copper aluminum selenide CuAl5Se8 [No. 5], at 600 K; DFT (r2SCAN); phonon frequency below which 50% of the heat is carried for a grain size of 100 nm: 45 cm⁻¹; phonon frequency below which 90% of the heat is carried for a grain size of 100 nm: 105 cm⁻¹
α-VO(SO4) [P4/n], at 600 K; r2SCAN+U+rVV10; phonon frequency below which 50% of the heat is carried for a grain size of 100 nm: 114 cm⁻¹; phonon frequency below which 90% of the heat is carried for a grain size of 100 nm: 392 cm⁻¹
margarosanite (Ca2PbSi3O9), at 300 K; DFT (r2SCAN); phonon frequency below which 50% of the heat is carried for a grain size of 100 nm: 58 cm⁻¹; phonon frequency below which 90% of the heat is carried for a grain size of 100 nm: 296 cm⁻¹
magnesium manganese selenide Mg2MnSe3 [No. 44], at 300 K; r2SCAN+rVV10; phonon frequency below which 50% of the heat is carried for a grain size of 100 nm: 59 cm⁻¹; phonon frequency below which 90% of the heat is carried for a grain size of 100 nm: 111 cm⁻¹
AsI3 [No. 148], at 300 K; r2SCAN+rVV10; phonon frequency below which 50% of the heat is carried for a grain size of 100 nm: 28 cm⁻¹; phonon frequency below which 90% of the heat is carried for a grain size of 100 nm: 169 cm⁻¹
LaAsP4 [No. 11], at 300 K; DFT (r2SCAN); phonon frequency below which 50% of the heat is carried for a grain size of 100 nm: 63 cm⁻¹; phonon frequency below which 90% of the heat is carried for a grain size of 100 nm: 141 cm⁻¹
BaSrSiS4 [No. 11], at 300 K; r2SCAN+rVV10; phonon frequency below which 50% of the heat is carried for a grain size of 100 nm: 52 cm⁻¹; phonon frequency below which 90% of the heat is carried for a grain size of 100 nm: 232 cm⁻¹
magnesium cadmium oxide Mg2CdO3 [No. 9], at 300 K; DFT (r2SCAN); phonon frequency below which 50% of the heat is carried for a grain size of 100 nm: 78 cm⁻¹; phonon frequency below which 90% of the heat is carried for a grain size of 100 nm: 285 cm⁻¹
calcium zinc tin oxide Ca2ZnSnO5 [No. 36], at 600 K; DFT (r2SCAN); phonon frequency below which 50% of the heat is carried for a grain size of 100 nm: 104 cm⁻¹; phonon frequency below which 90% of the heat is carried for a grain size of 100 nm: 274 cm⁻¹
MgGeN2 [No. 122], at 300 K; DFT (r2SCAN); phonon frequency below which 50% of the heat is carried for a grain size of 100 nm: 148 cm⁻¹; phonon frequency below which 90% of the heat is carried for a grain size of 100 nm: 305 cm⁻¹
Co7O2(AsO6)(AsO4) [No. 74], at 600 K; r2SCAN+U; phonon frequency below which 50% of the heat is carried for a grain size of 100 nm: 78 cm⁻¹; phonon frequency below which 90% of the heat is carried for a grain size of 100 nm: 156 cm⁻¹
beryllium zinc tin arsenide BeZnSn2As4 [No. 82], at 600 K; DFT (r2SCAN); phonon frequency below which 50% of the heat is carried for a grain size of 100 nm: 58 cm⁻¹; phonon frequency below which 90% of the heat is carried for a grain size of 100 nm: 114 cm⁻¹
MgSb2Se4 [C2/m], at 300 K; r2SCAN+rVV10; phonon frequency below which 50% of the heat is carried for a grain size of 100 nm: 39 cm⁻¹; phonon frequency below which 90% of the heat is carried for a grain size of 100 nm: 118 cm⁻¹
CuGe2P3 [No. 9], at 300 K; DFT (r2SCAN); phonon frequency below which 50% of the heat is carried for a grain size of 100 nm: 86 cm⁻¹; phonon frequency below which 90% of the heat is carried for a grain size of 100 nm: 140 cm⁻¹
HfZrON2 [No. 107], at 300 K; DFT (r2SCAN); phonon frequency below which 50% of the heat is carried for a grain size of 100 nm: 87 cm⁻¹; phonon frequency below which 90% of the heat is carried for a grain size of 100 nm: 446 cm⁻¹
Li2CdGeS4 [No. 31], at 300 K; DFT (r2SCAN); phonon frequency below which 50% of the heat is carried for a grain size of 100 nm: 45 cm⁻¹; phonon frequency below which 90% of the heat is carried for a grain size of 100 nm: 136 cm⁻¹